Simulation summary

compound & space group & case & method & result & experiment \\
\hline
Ga2B2N3Sb & R3m & - & r²SCAN & lowest zone-center optical phonon frequency (negative if imaginary) -148.6 cm^-1 & - \\
tetragonal InGa$_2$P$_2$As & #119 & - & GGA-PBEsol & lowest zone-center optical phonon frequency (negative if imaginary) 69.47 cm^-1 & - \\
GaS & Pnnm & - & r²SCAN & lowest zone-center optical phonon frequency (negative if imaginary) 67.61 cm^-1; average ε$_∞$ 6.339; directionally averaged long-wavelength refractive index 2.518 & GaS (P63/mmc): refractive index = 2.715 (at 633 nm); GaS (hexagonal, P63/mmc): electronic permittivity = 5.3 (along c) \\
CrB-type tantalum monoboride & - & [100]–[010] shear strain: +1.5% & HSE & lowest zone-center optical phonon frequency (negative if imaginary) 165.4 cm^-1 & - \\
tetragonal In$_2$AlNSb$_2$ & #119 & - & MACE-MPA-0 (machine-learned potential) & lowest zone-center optical phonon frequency (negative if imaginary) 47.30 cm^-1 & - \\
CaLaCoCu & Amm2 & - & HSE & lowest zone-center optical phonon frequency (negative if imaginary) 32.48 cm^-1 & - \\
monoclinic ordered CsAgCdTe$_{1.5}$Se$_{0.5}$ & #5 & - & r²SCAN+D3(BJ)-ATM & lowest zone-center optical phonon frequency (negative if imaginary) 30.30 cm^-1; average ε$_∞$ 6.159; directionally averaged long-wavelength refractive index 2.482 & - \\
trigonal ordered InAs$_{0.25}$Sb$_{0.75}$ & #156 & - & DFT-LDA & lowest zone-center optical phonon frequency (negative if imaginary) 28.45 cm^-1 & - \\
cubic RbKNaAs & #216 & - & GGA-PBEsol & lowest zone-center optical phonon frequency (negative if imaginary) 71.33 cm^-1; extraordinary minus ordinary refractive index 0.000 & - \\
rhombohedral nickel(II) telluride (NiTe) & #166 & - & HSE06+D3(BJ) & lowest zone-center optical phonon frequency (negative if imaginary) 91.70 cm^-1 & - \\
rhombohedral In$_2$Al$_5$As$_4$Bi$_3$ & #160 & - & GGA-PBEsol & lowest zone-center optical phonon frequency (negative if imaginary) 17.24 cm^-1 & - \\
orthorhombic RbCa$_2$Cl$_5$ & #71 & [010]–[100] shear strain: +2.4% & PET-OMAD-S (machine-learned potential) & lowest zone-center optical phonon frequency (negative if imaginary) 39.74 cm^-1 & - \\